DFT results

- F6 K2 U1 (space group P6̄2m), 300 K: r²SCAN+U third- to second-order force ratio F_3/F_2 in percent at classical thermal displacements 20, Γ_4ph as a percentage of Γ_total for heat-carrying phonons 15, wave-like tunneling share of κ_L in percent 13